First-principles data

r2SCAN predicts that Ca2Ni3RuAs4 (P-4m2, No. 115) has a closest Ni–As contact distance of 2.35 angstrom, a closest Ru–As contact distance of 2.45 angstrom and a closest Ca–As contact distance of 3.12 angstrom.

r2SCAN gives Mn2Co5SiB2 (P4/mbm, No. 127) a minimum site-exchange energy of two unlike atoms of 0.89 eV.